At the r2SCAN level, tetragonal Pt6Cu3NiAl6 [No. 107] shows a unit cell volume (32 atoms) of 451.5 Å³.

At the PBEsol+D3(BJ) level, rhombohedral BiSbSTe2 [No. 160] shows a unit cell volume (hexagonal axes) of 415.4 Å³ and a number of atoms in the cell of 15.

According to r²SCAN+U, triclinic Ca8La8Mn7Fe8SiO48 [No. 1] has a unit cell volume of 898.4 Å³ and a number of atoms in the cell of 80.

At the PBEsol level, PbBiPO6 [P312] shows a unit cell volume of 122.3 Å³ and a number of formula units Z of 1.

At the vdW-DF2 level, trigonal VWS2Te2 [No. 156] shows a unit cell volume of 147.1 Å³, a number of atoms in the cell of 6 and a volume per atom of 24.52 Å³.

At the MACE-MPA-0 (machine-learned potential) level, orthorhombic LiSnNO [No. 59] shows a unit cell volume (8 atoms) of 88.52 Å³ and a volume per atom of 11.06 Å³.

According to r2SCAN, Sm2Bi4O9 [P21212] has a unit cell volume (Z = 2) of 521.1 Å³.

According to PET-MAD-S 1.6+D3(BJ) (machine-learned potential), SrTiV2O8 [P-3m1] has a unit cell volume (Z = 1) of 173.3 Å³.

According to r2SCAN, cubic Ba2ZrTiO6 [No. 225] has a unit cell volume of 550.5 Å³ and a number of formula units Z of 4.

According to PET-MAD-S 1.6 (machine-learned potential), monoclinic Ga2AlPAs2 [No. 6] has a unit cell volume of 263.9 Å³ and a number of formula units Z of 2.

According to WC, TaAs [Fm-3m] has a unit cell volume of 142.7 Å³ and a number of formula units Z of 4.

At the PBEsol level, monoclinic BaZrAsPO8 [No. 8] shows a unit cell volume of 369.4 Å³ and a number of atoms in the cell of 24.

According to PBE, trigonal Ga5AlN6 [No. 156] has a unit cell volume of 138.9 Å³, a number of atoms in the cell of 12 and a volume per atom of 11.57 Å³.

At the PBEsol level, SrCuO6I [P312] shows a unit cell volume (9 atoms) of 122.3 Å³.

At the rev-vdW-DF2 level, Sm-type yttrium shows a unit cell volume (hexagonal axes, 9 atoms) of 283.8 Å³.

According to HSE06+D3, tetragonal PbLu2Se4 [No. 141] has a unit cell volume (28 atoms) of 748.2 Å³.